With LDA, we obtain for Sc3AlC (P6_3/mmc, hexagonal) a unit-cell volume (10 atoms) of 174.8 Å³.
Calculations on ordered SrTi0.5Zr0.5O3 (P4mm, tetragonal) with LDA yield a unit-cell volume (10 atoms) of 127.6 Å³ and a volume per atom of 12.76 Å³.
Calculations on VCo3Ga2 (P4/mmm, tetragonal) with r²SCAN yield a unit-cell volume of 68.96 Å³ and a number of atoms in the cell of 6.
Calculations on Sr2Pd2Al (Fdd2, orthorhombic) with PBEsol yield a unit-cell volume (Z = 8) of 957.4 Å³.
Calculations on NiMn (R-3m, rhombohedral) with SCAN+rVV10 yield a unit-cell volume (hexagonal axes) of 141.2 Å³ and a number of atoms in the cell of 12.
With r²SCAN, we obtain for TlReF6 (R-3m) a unit-cell volume (hexagonal axes) of 397.0 Å³ and a number of atoms in the cell of 24.
With HSE06+D3, we obtain for ordered In0.75Ga0.25Te0.25Se0.5S0.25 (P2/m, monoclinic) a unit-cell volume (16 atoms) of 472.7 Å³ and a volume per atom of 29.54 Å³.
Calculations on CdGaSbSe (R3m, rhombohedral) with r²SCAN yield a unit-cell volume (hexagonal axes, Z = 3) of 346.1 Å³.
Calculations on cubic cadmium peroxide (Pa-3, cubic) with r2SCANh yield a unit-cell volume (12 atoms) of 148.6 Å³ and a volume per atom of 12.38 Å³.
Calculations on NiMo2O6 (P4_2/mnm, tetragonal) with r2SCAN+U yield a unit-cell volume (18 atoms) of 197.5 Å³.
Calculations on Ta4Mo4NiSe (P4/nmm) with r2SCAN+rVV10 yield a unit-cell volume (Z = 2) of 329.0 Å³ and a volume per atom of 16.45 Å³.
With r²SCAN, we obtain for Sr2Pt3Cu (R-3m) a unit-cell volume (hexagonal axes, Z = 3) of 350.3 Å³.